According to r2SCAN, LaY3Ru in P-1 has a unit cell volume (10 atoms) of 309.4 Å³ and a volume per atom of 30.94 Å³.